Calculated properties

the junction between AlSb and In0.3125Ga0.6875As0.1875Sb0.8125 on a (001) AlSb substrate was studied in HSE06+SOC, where its electron barrier from the first layer into the second equals -0.884 eV, its hole barrier from the first layer into the second equals -0.404 eV, its theoretical first layer's gap equals 1.54 eV and its theoretical second layer's gap equals 0.255 eV.

BaSrNi2Zn2Si2Ge2 (C222) (1 + 1 superlattice) was studied in DFT (LDA), where its density of states within about 0.4 eV of the Fermi level equals 0.373 states/eV per atom.

monoclinic UMg2Li3S6 (C2/m) was studied in DFT-r2SCAN, where its volume equals 18.4 Å³ per atom.

Within DFT-r2SCAN, orthorhombic Y4GeS3 (Cmmm) is found to have an energy of formation of -2.02 eV per atom.

Within DFT-r2SCAN, orthorhombic CdK2RbF5 (Immm) is found to have a theoretical least direct gap of 5.19 eV.

Within r2SCAN+rVV10, trigonal RhPBr2 (P3m1) is found to have a bulk over shear modulus of 2.20, a longitudinal sound speed of 3.48 km/s, a transverse sound speed of 1.85 km/s, a mean sound speed of 2.07 km/s, a Debye temperature of 221 K and a minimum lattice thermal conductivity of 0.51 W/(m K).

Sn(100) on Ni2Si(210) (Co2Si structure) was studied in r2SCAN+rVV10, where its work of separation equals 1.96 J/m², its work of adhesion (at most twice the metal's surface energy) equals 1.19 J/m², its contact angle equals 0 degrees and its spacing equals 2.14 Å.

Within r2SCAN with HSE06 band edges, a FeGe contact to Ge (100) is found to have an electron barrier of 0.58 eV and a hole barrier of 0.07 eV.

Within r2SCAN+rVV10, hexagonal LaGa2 (10-12) on cubic Fe3O4 (100) is found to have a work of separation of 2.38 J/m², a shortest distance across of 2.05 Å and a contact potential of -2.19 eV.

Within r2SCAN+rVV10, orthorhombic SnLa3Sb (Cmmm) is found to have a reflectance (450 nm) of 42 %, a reflectance (550 nm) of 45 %, a reflectance (633 nm) of 45 % and a reflectance (650 nm) of 46 %.

Within DFT-r2SCAN, tetragonal CoMn3Ti4 (P4/mmm) is found to have a nearest neighbours (Ti–Mn) of 2.56 Å and a nearest neighbours (Ti–Co) of 2.59 Å.

tetragonal Ni2RhSc (P4/mmm) (on the lattice of ScRhPt2) was studied in SevenNet-0 (machine-learned potential), where its lowest optical phonon at the zone centre (negative if imaginary) equals 77.07 cm⁻¹.